Calculated properties

TlCs$_{2}$I$_{5}$ (space group #107)
functional: r2SCAN+rVV10
electron effective mass: 0.32 electron masses

amorphous Zr32Cu31Ta19P18
functional: DFT (r2SCAN)
remark: a learned potential made the glass
density: 8.762 g/cm³
formation energy: -0.400 eV/atom

Li$_{4}$O$_{18}$ (space group #14)
functional: DFT (r2SCAN)
elastic constant (C11): 43.5 GPa
elastic constant (C12): 6.5 GPa
elastic constant (C13): 11.6 GPa
elastic constant (C22): 10.4 GPa
elastic constant (C23): 8.9 GPa
elastic constant (C33): 16.4 GPa

cotunnite HfO$_{2}$ (space group #62), Hf-site Nb
functional: r2SCAN with HSE06 band edges
remark: further charges may be stable
zero phonon line (hole capture at charge 0): 3.68 eV
relaxation energy (hole capture at charge 0): 0.94 eV
mean phonon energy (hole capture at charge 0): 61 meV
lower bound on the Huang Rhys factor (hole capture at charge 0): 15.4
classical barrier to nonradiative capture (hole capture at charge 0): 2.01 eV
emission peak if radiative (hole capture at charge 0): 2.74 eV

C6H9CdCl2N3S (space group P-1)
functional: r2SCAN+rVV10
electron density of states mass: 5.3 m_e
effective density of conduction states at 300 K: 3.1e+20 per cm³
distance to the next conduction band: 0.01 eV
hole mass: 16 m_e
hole density of states mass: 14 m_e
effective density of valence states at 300 K: 1.3e+21 per cm³

CoNb$_{2}$Zr (space group #11)
functional: DFT (r2SCAN)
electrons per atom (filled shells, Zr 4d): 3.1
band centre from the Fermi level (filled shells, Zr 4d): -1.92 eV
electrons per atom (filled shells, Nb 4d): 4.3
band centre from the Fermi level (filled shells, Nb 4d): -2.15 eV
electrons per atom (filled shells, Co 3d): 7.8
band centre from the Fermi level (filled shells, Co 3d): -2.38 eV

Ir$_{4}$Ni$_{3}$W$_{2}$ (space group #12)
functional: DFT (r2SCAN)
interband ε2 (3 eV): 31
interband ε2 (5 eV): 10

BiAsO4 (space group P21/c), V on Bi's site
functional: hybrid DFT (HSE06)
transition level above valence band (+2/+1): 0.83 eV
transition level below conduction band (+2/+1): 3.99 eV
transition level above valence band (+1/0): 1.58 eV
transition level below conduction band (+1/0): 3.24 eV
transition level above valence band (0/-1): 3.15 eV
transition level below conduction band (0/-1): 1.66 eV

WCsF$_{7}$ (space group #205)
functional: DFT (r2SCAN)
formation energy: -3.02 eV per atom

Sc$_{2}$CaO$_{4}$ (space group #227), Ca antisite on the Sc site
functional: r2SCAN with HSE06 band edges
remark: further charges may be stable
emission width at 300 K (electron capture at charge 0): 0.62 eV

C15 ZrCo2 (space group Fd-3m), (210) surface
functional: DFT (r2SCAN)
work function: 3.83 eV

Sn$_{3}$Pd$_{4}$CaBa$_{2}$ (space group #115)
functional: DFT (r2SCAN)
formation energy: -0.77 eV per atom

AgErSe$_{2}$ (space group #19)
functional: DFT (r2SCAN)
electrons per atom (filled shells, Ag 4d): 9.8
band centre from the valence band top (filled shells, Ag 4d): -3.60 eV
electrons per atom (filled shells, Er 5d): 1.8
electrons per atom (filled shells, Se 4p): 4.8
band centre from the valence band top (filled shells, Se 4p): -2.75 eV

CaC6 (space group R-3m), (0001) surface, ending in Ca over 6 C
functional: DFT (r2SCAN)
work function: 3.31 eV

Ga$_{4}$Pt$_{5}$Sr$_{2}$ (space group #69)
functional: DFT (r2SCAN)
states at the Fermi level: 0.30 per eV per atom

HoTc2 (space group P63/mmc)
functional: DFT (r2SCAN)
volume: 18.1 Å³ per atom